First-principles data

When HoNiO3 (holmium nickelate) (P21/c) is calculated with r2SCAN+U, the volume of the conventional unit cell (20 atoms) is 209.2 Å³ and the volume per atom is 10.46 Å³. We ran GFN1-xTB (tight binding) on InGaN2 (P-6m2) and found that its volume of the conventional unit cell is 58.50 Å³, its number of formula units Z is 1 and its volume per atom is 14.63 Å³. We ran r2SCAN on RaHgTeS (Cmc21) and found that its volume of the conventional unit cell (Z = 4) is 543.4 Å³ and its volume per atom is 33.96 Å³. When Li2HfBr2I4 (C2/m) is calculated with PET-OMat-S (machine-learned potential), the volume of the conventional unit cell is 703.6 Å³, the number of atoms in the cell is 18 and the volume per atom is 39.09 Å³. We ran r2SCAN+U+rVV10 on MnGeO3(TeO3) (P3) and found that its volume of the conventional unit cell is 98.64 Å³ and its number of formula units Z is 1. We ran PBEsol on Y4Te3SeS3 (C2) and found that its volume of the conventional unit cell (22 atoms) is 598.3 Å³. When ScSn2N3 (P-3m1) is calculated with PBEsol, the volume of the conventional unit cell is 78.36 Å³ and the number of formula units Z is 1. When Nd2(HPO3)3·H2O (P21/c) is calculated with r2SCAN, the volume of the conventional unit cell is 948.8 Å³, the number of atoms in the cell is 80 and the volume per atom is 11.86 Å³.